Simulation summary

compound; space group; functional; result
CrFeRuGa; Imm2; r²SCAN; "E_coh 4.37 eV/atom; density ρ 8.67 g/cc"
Rb₃NaU₃Te₈; R-3m; r²SCAN+rVV10; "E_coh 3.91 eV/atom; density ρ 5.66 g/cc; SOC-corrected formation energy -1.128 eV/atom"
Cr3Pd2; C2/m; r²SCAN; "E_coh 3.76 eV/atom; density ρ 8.48 g/cc"
KSnH; P2₁/m; AFQMC; E_coh 2.447 eV/atom
Sr₅Ag; C2/m; r²SCAN; "E_coh 2.01 eV/atom; density ρ 3.19 g/cc"
La₆CuAu; I4/mmm; r²SCAN; "E_coh 4.10 eV/atom; density ρ 7.13 g/cc; SOC-corrected formation energy -0.241 eV/atom"
Ba₁₂Au₆In; Im-3; r²SCAN; "E_coh 3.05 eV/atom; density ρ 6.27 g/cc; SOC-corrected formation energy -0.556 eV/atom"
K₃NaNp₃Se₈; R-3m; r²SCAN+rVV10; "E_coh 4.25 eV/atom; density ρ 5.38 g/cc; SOC-corrected formation energy -1.559 eV/atom"
Ce3PdIn11; P4/mmm; r²SCAN; "E_coh 3.38 eV/atom; density ρ 7.88 g/cc"
Cs₃RbF; P2₁/c; r²SCAN+rVV10; "E_coh 1.94 eV/atom; density ρ 2.03 g/cc"
Ba₄SrCa₅; P4/mmm; r²SCAN; "E_coh 1.99 eV/atom; density ρ 2.59 g/cc"
Bi2RuO5; P21/c; r²SCAN; "E_coh 4.29 eV/atom; density ρ 8.44 g/cc; SOC-corrected formation energy -1.046 eV/atom"
Na₂UGeSe₄; P2/m; r²SCAN+rVV10; "E_coh 4.07 eV/atom; density ρ 5.59 g/cc; SOC-corrected formation energy -1.169 eV/atom"
SeICl; P1; r²SCAN+rVV10; "E_coh 2.00 eV/atom; density ρ 3.73 g/cc; SOC-corrected formation energy -0.178 eV/atom"
LaCe3B24; P4/mmm; r²SCAN; "E_coh 6.47 eV/atom; density ρ 4.80 g/cc"
Y₈PdAu₂; C2/m; r²SCAN; "E_coh 4.49 eV/atom; density ρ 6.71 g/cc; SOC-corrected formation energy -0.520 eV/atom"